{"formula": "Ca6Au3Ge5", "sg": "Cm, monoclinic", "xc": "r2SCAN", "bulk elastic modulus [GPa]": 60}
{"formula": "Ti4PdIn", "sg": "P4/mmm, tetragonal", "xc": "r2SCAN", "colour parameter L*": 80, "a* (CIELAB colour)": 0.00, "b* value": 7, "colour coordinate C* (CIELAB)": 7}
{"formula": "Cd3Pb2Se4Te", "sg": "R3m", "xc": "r2SCAN", "calculated Eg [eV]": 0.61}
{"formula": "Ca2ZnAl3", "sg": "Cm, monoclinic", "xc": "r2SCAN", "reflectance at 450 nm [%]": 60, "reflectance at 550 nm [%]": 60, "reflectance at 633 nm [%]": 59, "reflectance at 650 nm [%]": 58}
{"formula": "WS2", "sg": "P-6m2, hexagonal", "case": "p-type carriers", "xc": "HSE06 + SOC", "Seebeck coefficient (1e+18 cm⁻³ doping, 300 K) [μV K⁻¹]": 439, "Seebeck coefficient (1e+19 cm⁻³ doping, 300 K) [μV K⁻¹]": 245, "Seebeck coefficient (1e+20 cm⁻³ doping, 300 K) [μV K⁻¹]": 78, "Seebeck coefficient (1e+21 cm⁻³ doping, 300 K) [μV K⁻¹]": 38}
{"formula": "CaMgSe2", "sg": "P4/mmm", "xc": "r2SCAN", "maximum phonon frequency [cm⁻¹]": 292, "highest long-wavelength LO phonon frequency ωLO [cm⁻¹]": 292, "mean vibrational frequency [cm⁻¹]": 148, "first-moment Debye temperature [K]": 285, "largest gap in the phonon spectrum [cm⁻¹]": 0, "zero-point energy [meV/atom]": 27.6}
{"formula": "CuNi2Se4", "sg": "Fd-3m", "xc": "r2SCAN", "volume [Å^3/atom]": 18.3}
{"formula": "Sr2Cu2SbAs", "sg": "P-6m2", "xc": "r2SCAN", "3d orbital population per Cu atom (occupied states)": 9.8, "occupied Cu 3d band center relative to the Fermi level [eV]": -3.46, "5s orbital population per Sb atom (occupied states)": 1.7, "occupied Sb 5s band center relative to the Fermi level [eV]": -10.11, "5p orbital population per Sb atom (occupied states)": 4.7, "occupied Sb 5p band center relative to the Fermi level [eV]": -3.08}
{"formula": "PtCu4Au", "sg": "Immm", "xc": "r2SCAN", "volume [Å^3/atom]": 13.3}
{"formula": "CsHfCl14", "sg": "P1, triclinic", "xc": "r2SCAN+rVV10", "me*[100] [m₀]": 25}
{"formula": "Nb2CdC", "sg": "P6_3/mmc, hexagonal", "xc": "PBEsol", "density of electronic states g(E) within roughly 0.2 eV on either side of the Fermi level [states/eV per atom]": 0.420, "G_VRH [GPa]": 92.80, "polycrystalline Young's modulus (Hill) [GPa]": 234.1, "c11 [GPa]": 306.1, "c12 [GPa]": 103.8, "c13 [GPa]": 99.48}
{"formula": "PbHg3Br8", "sg": "C2/m, monoclinic", "xc": "r2SCAN+rVV10", "6s orbital population per Pb atom (occupied states)": 2.0, "Pb 6s-band center vs. VBM (occupied states) [eV]": -6.48, "6p orbital population per Pb atom (occupied states)": 1.4, "5d orbital population per Hg atom (occupied states)": 10, "Hg 5d-band center vs. VBM (occupied states) [eV]": -6.04, "4p orbital population per Br atom (occupied states)": 5.5}
{"formula": "Ag3IO6", "sg": "C2/m, monoclinic", "xc": "HSE06", "calculated Eg [eV]": 0.00}
{"formula": "Ba5Au2O8", "sg": "I4/mmm, tetragonal", "case": "p-type carriers", "xc": "HSE06 + SOC", "Seebeck coefficient (1e+18 cm⁻³ doping, 300 K) [μV K⁻¹]": 621, "Seebeck coefficient (1e+19 cm⁻³ doping, 300 K) [μV K⁻¹]": 423, "Seebeck coefficient (1e+20 cm⁻³ doping, 300 K) [μV K⁻¹]": 233, "Seebeck coefficient (1e+21 cm⁻³ doping, 300 K) [μV K⁻¹]": 89}
{"formula": "Mg2BPN4", "sg": "Pmn2_1, orthorhombic", "xc": "HSE06", "calculated Eg [eV]": 4.73}
{"formula": "Bi2Se2S", "sg": "R3m, rhombohedral", "case": "p-type carriers", "xc": "r2SCAN + SOC", "remark": "The undoped crystal's own electrons and holes change the coefficient by 10 μV/K or more up to 10¹⁸ per cm³ at 300 K, up to 10¹⁹ at 600 K and up to 10²⁰ at 900 K, and the second set's often at heavier doping and lower temperature too. Those values, of which some even have their sign reversed, hang on the gap, and on giving electrons and holes the same relaxation time. r2SCAN usually makes a gap too narrow. HSE06 gives these bands a gap of 0.38 eV", "peak relaxation-time-normalized power factor at 300 K [×10¹⁰ W/(m K² s)]": 18, "peak relaxation-time-normalized power factor at 600 K [×10¹⁰ W/(m K² s)]": 45, "peak relaxation-time-normalized power factor at 900 K [×10¹⁰ W/(m K² s)]": 79}